When TiMnRhPb (space group F-43m) is calculated with optB88-vdW, the density of states within about 0.2 eV of the Fermi level is 0.405 states/eV per atom, the mean Fermi velocity is 1.485 10⁵ m/s, the shear modulus (Hill average) is 66.01 GPa, the Young's modulus (Hill average) is 175.3 GPa, the elastic constant C11 is 246.3 GPa and the elastic constant C12 is 131.0 GPa.
When Zr2TaMoC4 (11-20) (space group R3m, rhombohedral) (t_film = 6.4 Å) is calculated with HISS, the density of states within about 0.2 eV of the Fermi level is 0.285 states/eV per atom.
We ran DFT-LDA on Co2Ga2Ge (space group P-3m1) (-1% biaxial strain in the (0001) plane) and found that its density of states within about 0.2 eV of the Fermi level is 0.626 states/eV per atom.
We ran DFT-LDA on a sheet of HfBiTe (180°-twisted bilayer, Te-on-Hf stacking) and found that its density of states within about 0.2 eV of the Fermi level is 0.455 states/eV per atom and its binding energy of the two layers is 0.350 J/m².
We ran DFT (PBEsol) on CrFe2Ni5 (space group I4/mmm, tetragonal) (under biaxial strain of -3% in the (001) plane, other dimensions fixed) (remark: doubtful) and found that its density of states within about 0.2 eV of the Fermi level is 0.918 states/eV per atom, its spin polarisation near the Fermi level is -62.33 %, its largest spin moment on one atom is 2.358 μB, its energy relative to the unstrained cell is 30.20 meV/atom and its mean in-plane stress, positive in tension is -16.15 GPa.
When GeVTe3 (space group R-3, rhombohedral) (at the lattice parameters of GeCrTe3) is calculated with DFT-LDA, the density of states within about 0.2 eV of the Fermi level is 0.840 states/eV per atom, the spin polarisation near the Fermi level is 96.57 % and the largest spin moment on one atom is 2.412 μB.